Calculated properties

r2SCAN meta-GGA gives the (001) K2PdS8O26 surface [P-1, #2] (outermost layer O, subsurface O and K, from the bulk band edges) a surface electron affinity (EA) of 4.81 eV.

HSE06 hybrid DFT predicts that the (001) Ba4PoI4 surface [C2/m, #12] (t_film = 10.4 Å) has an E_vac − EF of 2.29 eV.

r2SCAN meta-GGA predicts that Sc2SnTe4 [C2/m, #12] has a κL along a at 300 K (BTE, r2SCAN) of 0.85 W/(m K), a component of the lattice thermal conductivity tensor along b at 300 K (DFT-r2SCAN, BTE) of 1.40 W/(m K), a κph ∥ c (300 K, BTE, r2SCAN) of 1.02 W/(m K), a MFP below which phonons contribute 50% of κ_lat at 300 K (r²SCAN, BTE) of 13.4 nm, a direction-averaged phonon thermal conductivity of the isotopically pure crystal at 300 K from the Boltzmann transport equation with r2SCAN of 1.10 W/(m K) and a 4-phonon to total scattering rate ratio for heat-carrying modes (phonon BTE, r2SCAN, 300 K) of 10.7 %.

r2SCAN meta-GGA predicts that Y8C3N [R-3m, #166] has an average volume per atom of 22.6 A^3/atom.

HSE06+SOC predicts that holes in AgCu2AsS4 [I-42m] has a thermoelectric power at 300 K and a carrier density of 1e+18 cm⁻³ of 463 μV K⁻¹, a thermoelectric power at 300 K and a carrier density of 1e+19 cm⁻³ of 278 μV K⁻¹, a thermoelectric power at 300 K and a carrier density of 1e+20 cm⁻³ of 144 μV K⁻¹ and a thermoelectric power at 300 K and a carrier density of 1e+21 cm⁻³ of 67 μV K⁻¹.

r²SCAN+rVV10 gives RaZnS2 [Cmcm, #63] an average Ra Bader charge of 1.53 e, an average Zn Bader charge of 0.93 e and an average S Bader charge of -1.23 e.

r²SCAN with HSE06 band edges gives an Er5Si3/Si(111) Schottky junction, with In segregation (remark: this method failed its lab check; 4f levels left out) a barrier height ΦBn of 0.43 eV and a barrier height ΦBp of 0.69 eV.

PET-OMat-S (machine-learned potential) gives S substituting for P (next to 2 Pd and 2 Si) in PdSi2P3 [Imm2] (1 in 15) a substitution energy E_sub of 0.20 eV.